DFT results

According to PBE+U, monoclinic Ac2CoMnO6 (C2/m) has a unit cell volume of 253.0 Å³ and a number of formula units Z of 2.
At the r2SCAN+rVV10 level, tetragonal Ba4BiTe2 (I4_1/amd) shows a unit cell volume (Z = 4) of 1291 Å³ and a volume per atom of 46.12 Å³.
At the HSE03 level, tetragonal CuCd2ScTe4 (I-42m) shows a unit cell volume (Z = 2) of 529.3 Å³ and a volume per atom of 33.08 Å³.
At the r²SCAN level, Ti7Si3 (P63mc) shows a unit cell volume (20 atoms) of 321.2 Å³.
At the PBE+D3 level, Se (P3121) shows a unit cell volume (3 atoms) of 77.52 Å³ and a volume per atom of 25.84 Å³.
At the r²SCAN level, orthorhombic PmUSn3 (Cmmm) shows a unit cell volume of 547.4 Å³ and a number of atoms in the cell of 20.
At the HSE06 level, Ti3Mo3IrCu (R3) shows a unit cell volume (hexagonal axes, Z = 3) of 358.9 Å³ and a volume per atom of 14.95 Å³.
According to r²SCAN, HfTi3Si2Ge2 (Pm) has a unit cell volume of 127.4 Å³ and a number of atoms in the cell of 8.
At the PBEsol level, BaBe2P2 (I4/mmm) shows a unit cell volume of 175.3 Å³, a number of formula units Z of 2 and a volume per atom of 17.53 Å³.
According to r²SCAN, orthorhombic CdHg3ZnSe5 (Imm2) has a unit cell volume of 558.5 Å³ and a number of formula units Z of 2.
According to PBEsol, hexagonal ordered Hf0.5Zr0.5 (P-6m2) has a unit cell volume of 44.50 Å³ and a number of atoms in the cell of 2.
At the r²SCAN level, orthorhombic V3Cr2Ru3 (Immm) shows a unit cell volume (Z = 2) of 212.6 Å³.
According to r2SCAN+rVV10, monoclinic CsRbMoSe4 (P2_1/m) has a unit cell volume of 480.9 Å³ and a number of atoms in the cell of 14.
At the r2SCAN+rVV10 level, monoclinic K2ZnZrSe3S (Cm) shows a unit cell volume (Z = 2) of 405.1 Å³.
At the r2SCAN+rVV10 level, monoclinic SnNb2O6 (tin niobate) (C2/c) shows a unit cell volume (36 atoms) of 462.6 Å³ and a volume per atom of 12.85 Å³.
At the AM05 level, tetragonal In4NPAs2 (P-4m2) shows a unit cell volume (8 atoms) of 191.0 Å³.
At the PET-OMAD-S (machine-learned potential) level, Nb2CN (Fd-3m) shows a unit cell volume (64 atoms) of 693.3 Å³.
According to r²SCAN, rhombohedral YZnAsO (R-3m) has a unit cell volume (hexagonal axes) of 417.4 Å³ and a number of atoms in the cell of 24.
At the r²SCAN level, CsKLaNbO5 (P4/nmm) shows a unit cell volume (18 atoms) of 320.6 Å³.
According to HSE06+D3, Ga2TeSe2 (I41md) has a unit cell volume (Z = 4) of 541.4 Å³.
At the r²SCAN level, tetragonal YIn2F4 (I4/mmm) shows a unit cell volume (Z = 2) of 338.4 Å³.
According to PBEsol, tetragonal YRu2P2 (I4/mmm) has a unit cell volume of 152.5 Å³ and a number of formula units Z of 2.
At the r2SCAN+U level, Cs4Co3F12 (R-3m) shows a unit cell volume (hexagonal axes, 57 atoms) of 1078 Å³.
At the r²SCAN level, triclinic Be2SnSiSbAs3 (P1) shows a unit cell volume of 175.8 Å³ and a number of atoms in the cell of 8.
According to rev-vdW-DF2, monoclinic SnPtS2Te2 (P2/m) (remark: doubtful: it relaxed to a cell whose proportions differ from the given one's by over 8%) has a unit cell volume (6 atoms) of 149.8 Å³.
At the r2SCAN+SOC level, W2MoSi2 (P4/mbm) shows a unit cell volume of 142.7 Å³ and a number of formula units Z of 2.
According to r²SCAN, orthorhombic Pt3Se (Cmcm) has a unit cell volume (16 atoms) of 272.9 Å³.
According to PET-OMat-S (machine-learned potential), CoNi3Sn2 (P-3m1) has a unit cell volume (Z = 1) of 83.31 Å³.
At the SevenNet-l3i5 (machine-learned potential) level, rhombohedral Cu2OSe (R-3m) shows a unit cell volume (hexagonal axes) of 154.4 Å³ and a number of atoms in the cell of 12.
At the PBEsol level, BaPbTi2O6 (P4/mmm) shows a unit cell volume (10 atoms) of 122.8 Å³ and a volume per atom of 12.28 Å³.
At the PET-OMAD-S (machine-learned potential) level, orthorhombic Hf2Al3 (Fdd2) shows a unit cell volume of 711.1 Å³ and a number of formula units Z of 8.
According to PBE, tetragonal Ga2PSb (P-4m2) has a unit cell volume of 100.8 Å³ and a number of formula units Z of 1.